DFT results

Q: What does r2SCAN give for Ta5Cr (C2/m)?
A: The mean spins with what they induce (Cr) is 0.41 μB.

Task: estimate the r2SCAN result for Pb2IrF8 (C2/m).
Answer: mean spins with what they induce (Ir) 1 μB

Task: estimate the r2SCAN+U result for EuMgSi (Pnma).
Answer: mean spins with what they induce (Eu) 6.99 μB

Task: estimate the r2SCAN+U+rVV10 result for thallium manganese bromide (Tl₄MnBr₆) (P4/mnc).
Answer: mean spins with what they induce (Mn) 5 μB

Task: estimate the r2SCAN+rVV10 result for Na2TcBr6 (P21/c).
Answer: mean spins with what they induce (Tc) 3 μB

Q: What does r2SCAN+U give for Zn₂NiSbO₆ (P2₁/m)?
A: The mean spins with what they induce (Ni) is 1 μB.